Lu2HfOs5Si2 (P4/mbm), no spin | GGA-PBE | calculated band gap 0.00 eV